Calculated properties

A (101)-oriented surface of AsTeY (space group Pnma, no. 62) was studied in r²SCAN, where its surface energy σ equals 0.66 J/m2.
A (301)-oriented surface of Fe4Si7Ta4 (space group I4/mmm, no. 139) was studied in r²SCAN, where its surface energy σ equals 2.29 J/m2.
The (102) surface of CuHg2AlS4 (space group I-4) was studied in r²SCAN, where its surface energy σ equals 0.44 J/m2.
A (100)-oriented surface of ErGeTi (space group P4/nmm, no. 129) (ErGeTi termination above ErGeTi) was studied in r²SCAN, where its surface energy σ equals 1.69 J/m2.